HSE predicts that GaB$_{4}$P$_{4}$Sb (I$\bar{4}$) has a theoretical largest gap near E$_{F}$ of 1.701 eV and a theoretical HOMO-LUMO gap of 1.701 eV.
r²SCAN gives LaNiPt (P$\bar{6}$m2) a NN Ni–Pt separation of 2.45 Å and a NN La–Ni separation of 3.18 Å.
r²SCAN+rVV10 predicts that Th$_{2}$IrBr$_{2}$ (R$\bar{3}$m) has a Fermi-level density of states g(E$_{F}$) in the presence of SOC of 0.58 per eV per atom.
r²SCAN predicts that Ba$_{2}$Pd$_{2}$Au$_{15}$ (R$\bar{3}$m) has a shortest Pd–Pd distance of 2.73 Å, a shortest Au–Au distance of 2.76 Å and a NN Ba–Pd separation of 3.33 Å.
r²SCAN gives Ra$_{2}$MgPtO$_{6}$ (Fm$\bar{3}$m) a magnetization M of 0.20 μB/atom.
r²SCAN+rVV10 predicts that Ba$_{5}$PtAs$_{2}$O (Cmc2$_{1}$) has a ratio of bulk modulus to shear modulus of 2.14, a longitudinal sound velocity v$_{L}$ of 2.97 km/s, a transverse sound velocity of 1.59 km/s, an average sound speed v$_{avg}$ of 1.78 km/s, a Debye temperature (Θ$_{D}$) of 167 K and a minimal lattice thermal conductivity (k$_{min}$) of 0.34 W/m·K.
r²SCAN predicts that the (211) surface of Ru$_{3}$Ge$_{4}$As$_{3}$ (Im$\bar{3}$m) has a work function of 4.75 eV.
PBEsol+DMFT at 600 K with a fixed double counting gives Fe$_{7}$Co$_{2}$ (P$\bar{3}$m1) a magnetic-ion share of the DMFT DOS at the gap edge where that share is smaller (0 if gapless or if a wide band sets the gap) of 0.00 %.
r²SCAN predicts that Hf$_{3}$GaSi$_{2}$ (Cmcm) has a bulk modulus K of 151 GPa.
r²SCAN+rVV10 predicts that TlTmS2 (R-3m) has an electron DOS effective mass of 1.9 m0, an effective density of states in the conduction band at 300 K of 6.7e+19 cm^-3, an energy separation to the next conduction band of 0.37 eV, a hole effective mass of 0.36 m0, a DOS effective mass m*$_{DOS}$ (holes) of 0.42 m0 and a N$_{v}$ at 300 K of 6.9e+18 cm^-3.
HSE gives Li$_{2}$Ca$_{2}$SiTe (Pmc2$_{1}$) a theoretical E$_{gap}$ of 0.58 eV.
DFT-LDA gives BaMg$_{2}$Cu (R3m) (lattice parameters set to BaMg$_{2}$Au values) a near-Fermi-level density of states (DOS, window half-width ≈ 0.2 eV) of 0.679 states/eV per atom and an average Fermi velocity of 4.939 10⁵ m/s.
HSE gives LaPdInGa2 (I-4m2) a ΔH$_{f}$ of -0.78 eV atom⁻¹.
r²SCAN gives SrHfSiO5 (C2/c) a static ε$_{r}$ of 22.6.
r²SCAN predicts that BiGaIr2S6 (P21/m) has an electron effective mass along [010] of 0.56 m0, an effective mass of electrons at an angle of 15° to the normal of the ab plane of 1.1 m0 and a m$_{e}$* (15° from [100]) of 6.8 m0.
mBEEF gives NbFeNiGa (I$\bar{4}$m2) a near-Fermi-level density of states (DOS, window half-width ≈ 0.4 eV) of 0.531 states/eV per atom.
r²SCAN+DMFT at 600 K with a fixed double counting predicts that Ti$_{4}$Mn$_{2}$C$_{5}$As (P6$_{3}$/mmc) (double counting: fixed, bands: r2scan, kelvin: 600) has a magnetic-ion share of the DMFT DOS at the gap edge where that share is smaller (0 if gapless or if a wide band sets the gap) of 0.00 %.
r²SCAN gives YNbPd$_{2}$Sn$_{2}$ (Pmn2$_{1}$) an elastic stiffness constant C$_{44}$ of 56.8 GPa, an elastic stiffness constant C$_{55}$ of 59.7 GPa and an elastic stiffness constant C$_{66}$ of 46.9 GPa.
r²SCAN predicts that Fe$_{5}$Al (P4/mmm) has an aluminum site moment of -0.13 μB.
GW (G0W0 from r²SCAN) predicts that Sr$_{3}$Al$_{2}$P$_{4}$ (C2/c) has a theoretical E$_{gap}$ of 2.35 eV.
r²SCAN+rVV10 predicts that TaVCSe$_{2}$ (P3m1) has a ΔH$_{f}$ of -0.82 eV atom⁻¹.
r²SCAN gives Pr2ThS5 (Pnma) a specific heat capacity at constant volume c$_{V}$ (T = 298 K) of 0.275 kJ/(kg K).
r²SCAN predicts that Mg$_{2}$ZrTiN$_{4}$ (P2/m) has a harmonic average of the effective mass of holes over crystal directions of 0.465 m0.
r²SCAN gives SrAgScSe$_{2}$S (Cmcm) a sulfur electric field gradient (V$_{zz}$) of -1.64 ×10²¹ V/m², a S-site field-gradient asymmetry parameter of 0.05, a S quadrupolar coupling constant C$_{Q}$ (absolute value) of 2.74 MHz and a highest zero-field quadrupole resonance frequency of the S nuclei of 1.37 MHz.